Within r2SCAN+rVV10, matlockite (PbClF) (P4/nmm) is found to have a net magnetic moment of 0.00 μB/formula unit.

Within r2SCAN meta-GGA, SnCuLa$_3$S$_7$ (P6$_3$) is found to have a net magnetic moment of 0.00 μB/formula unit.

Within r2SCAN meta-GGA, Sc$_2$H$_2$O (P-3m1) is found to have a net magnetic moment of 0.00 μB/formula unit.

Zn$_2$Li$_3$CsSe$_4$ (Imm2) was studied in r2SCAN meta-GGA, where its net magnetic moment equals 0.00 μB/formula unit.

Within r2SCAN meta-GGA, Re$_7$W$_2$Zr$_4$ (R-3m) is found to have a net magnetic moment of 0.00 μB/formula unit.

Within r2SCAN meta-GGA, niobium monoboride (I4$_1$/amd) is found to have a net magnetic moment of 0.00 μB/formula unit.

Within r2SCAN meta-GGA, Mo$_3$ZrCs$_2$O$_{12}$ (R32) is found to have a net magnetic moment of 0.00 μB/formula unit.

Within r2SCAN meta-GGA, SrMg2Ir (Cmcm) is found to have a net magnetic moment of 0.00 μB/formula unit.

Ta$_7$Ni$_3$O$_{20}$ (Cmmm) was studied in r2SCAN meta-GGA (remark: the magnetic order is undecided), where its net magnetic moment equals 1.00 μB/formula unit.

CrCu$_2$GeSe$_4$ (I-42m) was studied in DFT-LDA (remark: another spin order may be lower), where its net magnetic moment equals 3.99 μB/formula unit.

CrRh2Co (I4/mmm) was studied in HSE12s, where its net magnetic moment equals 6.06 μB/formula unit.

Hf$_2$BBi$_2$ (R-3m) was studied in r2SCAN meta-GGA, where its net magnetic moment equals 0.00 μB/formula unit.

Within MS-PBEl, CrCuBaTe$_3$ (P2$_1$/m) (remark: other calculations of this phase find no net moment) is found to have a net magnetic moment of 3.0 μB/formula unit.

TcRh$_3$Na$_4$S$_8$ (R-3m) was studied in r2SCAN meta-GGA, where its net magnetic moment equals 0.00 μB/formula unit.

C$_{12}$H$_{24}$N$_2$O$_6$S$_2$V (P1) was studied in r2SCAN+rVV10, where its net magnetic moment equals 1.00 μB/formula unit.

Sc$_{27}$GeN$_{24}$ (P4mm) was studied in r2SCAN meta-GGA, where its net magnetic moment equals 0.00 μB/formula unit.

AuCu$_6$ (R-3m) was studied in r2SCAN meta-GGA, where its net magnetic moment equals 0.00 μB/formula unit.

YGd$_5$N$_6$ (C2/m) was studied in r2SCAN meta-GGA, where its net magnetic moment equals 35.00 μB/formula unit.

Mo$_2$SnO$_8$ (P-3m1) was studied in r2SCAN+rVV10, where its net magnetic moment equals 0.00 μB/formula unit.

Li3MnRhO5 (C2/m) was studied in r2SCAN meta-GGA, where its net magnetic moment equals 0.00 μB/formula unit.

Cs2Cd3Te4 (P42/mcm) was studied in r2SCAN+rVV10, where its net magnetic moment equals 0.00 μB/formula unit.

PtSrO$_2$ (Pmmm) was studied in r2SCAN meta-GGA, where its net magnetic moment equals 0.00 μB/formula unit.

Within r2SCAN+rVV10, BeCu$_2$SiS$_4$ (I-4) is found to have a net magnetic moment of 0.00 μB/formula unit.

Within r2SCAN+U, Cs$_7$Cu$_7$O$_{16}$ (C2/m) is found to have a net magnetic moment of 0.00 μB/formula unit.